{"compound": "SrHgHf2O6", "space_group": "Imm2", "method": "r2SCAN+rVV10", "unit cell volume (20 atoms) [Å³]": 264.0}
{"compound": "MoSi3", "space_group": "Pmma", "method": "r²SCAN", "conventional cell volume (80 atoms) [Å³]": 1242, "volume per atom [Å³]": 15.53}
{"compound": "LaYCuZn", "space_group": "F-43m", "method": "DFT-LDA", "volume of the unit cell (Z = 4) [Å³]": 349.9, "volume per atom [Å³]": 21.87}
{"compound": "A-type lanthanum oxide", "method": "GGA-PBE", "cell volume V [Å³]": 82.94, "number of atoms in the cell": 5, "volume per atom [Å³]": 16.59}
{"compound": "tungsten trioxide", "space_group": "R-3c", "method": "GGA-PBE", "unit cell volume (hexagonal axes) [Å³]": 337.1, "number of formula units Z": 6}
{"compound": "CsSbO2", "space_group": "C2/c", "method": "DFT-LDA", "volume of the conventional unit cell [Å³]": 349.8, "number of atoms in the cell": 16}
{"compound": "PdCu", "space_group": "Pnma", "method": "MEAM (force field)", "unit cell volume (16 atoms) [Å³]": 203.6}
{"compound": "TaGeSi", "space_group": "P3_212", "method": "GGA-PBEsol", "unit cell volume [Å³]": 135.5, "number of formula units Z": 3}